Calculations on cubic Rh2LaCa in Fm-3m, no. 225 with DFT-r2SCAN yield a L* of 74, an a* coordinate in CIELAB color space of 1, a colour coordinate b* of 2 and a C* (CIELAB color) of 2.

Calculations on tetragonal Ni9Fe2Cr in P4/mmm, no. 123 with DFT-r2SCAN yield a L* of 85, an a* coordinate in CIELAB color space of 1, a colour coordinate b* of 2 and a C* (CIELAB color) of 2.

Calculations on tetragonal AlPd14Mg in P4/mmm, no. 123 with DFT-r2SCAN yield a L* of 85, an a* coordinate in CIELAB color space of 1, a colour coordinate b* of 4 and a C* (CIELAB color) of 4.

With DFT-r2SCAN, we obtain for orthorhombic Ir6Rh5V in Immm, no. 71 a L* of 90, an a* coordinate in CIELAB color space of 0.00, a colour coordinate b* of 1 and a C* (CIELAB color) of 1.